1. PdAu2 (I4/mmm): r2SCAN formation energy relative to the convex hull 18 meV per atom, energy of cohesion 3.74 eV atom⁻¹, total DOS at the Fermi energy 0.37 per eV per atom, γ_band 2.64 mJ/(mol K²), ρ 16.67 g/cm³, formation energy with SOC -0.093 eV atom⁻¹
2. Ca2LaInO (P4/mmm): r2SCAN formation energy relative to the convex hull 23 meV per atom, energy of cohesion 4.27 eV atom⁻¹, total DOS at the Fermi energy 0.14 per eV per atom, γ_band 1.65 mJ/(mol K²), ρ 4.79 g/cm³
3. Y2Pt6Ga (C2/m): r2SCAN formation energy relative to the convex hull 0.0 meV per atom, energy of cohesion 6.08 eV atom⁻¹, total DOS at the Fermi energy 0.47 per eV per atom, γ_band 9.90 mJ/(mol K²), ρ 14.49 g/cm³, formation energy with SOC -1.027 eV atom⁻¹
4. ordered WTiS3.5Se0.5 (P3m1): PBEsol+DMFT electronic specific heat coefficient 2.694 mJ/(mol K²)
5. Ir2RhPt (I-4m2): PBEsol+DMFT electronic specific heat coefficient 10.436 mJ/(mol K²)
6. Ta3NbW2C3 (P3m1), P3m1 order with 0% unlike pairs: PBEsol+DMFT electronic specific heat coefficient 8.001 mJ/(mol K²)
7. CrFe6Ge (Pm-3): r2SCAN formation energy relative to the convex hull 105 meV per atom, energy of cohesion 4.36 eV atom⁻¹, total DOS at the Fermi energy 0.59 per eV per atom, γ_band 11.12 mJ/(mol K²), ρ 7.73 g/cm³
8. Fe3Se8 (R-3): PBEsol+DMFT at 600 K with a fixed double counting DMFT magnetic-ion character of the band-edge states (lesser of the two edge values, 0 if there is no gap or a broad band defines it) 0.00 %, electronic heat capacity coefficient by DMFT 49.2 mJ/(mol K²)